Calculated properties

formula  theory  surface energy [J/m2]
L12-ordered Cu3Ag(110) slab  RPBE  1.02